First-principles data

Compound; Symmetry; Method; Remark; Result
Hf3TaFe8; R3m; r2SCAN meta-GGA; -; "magnetisation μ0M 1.01 T; DOS spin polarization at EF -7 %"
Al₂Sc₂GaN₅; No. 5; DFT-LDA; doubtful: it includes the strain energy of another functional's geometry; E_f -1.55 eV per atom